Simulation summary

EAM (force field) gives Au3Cu7 in C2/m a unit-cell volume (Z = 2) of 269.7 Å³.
r2SCAN+D3(BJ) gives La2ScSbTe6 in Cm a cell volume V (Z = 2) of 717.1 Å³.
GGA-PBEsol predicts that K2AcLaS4 in P2/m has a unit cell volume (8 atoms) of 233.6 Å³.
GGA-PBEsol predicts that FrAgS in Cmcm has a volume of the conventional unit cell of 411.3 Å³ and a number of atoms in the cell of 12.
r²SCAN predicts that Y2Pt3Si5 in Ibam has a cell volume V (Z = 4) of 678.8 Å³.
AM05 gives HfIrCuIn in F-43m a unit-cell volume of 261.2 Å³ and a number of atoms in the cell of 16.
PBEsol+D3(BJ) gives LaCuAuGa2 in I-4m2 a unit-cell volume (Z = 2) of 184.8 Å³ and a volume per atom of 18.48 Å³.
r2SCAN+D3(BJ) gives GeSn3S6Te2 in P3m1 a unit cell volume of 291.1 Å³ and a number of formula units Z of 1.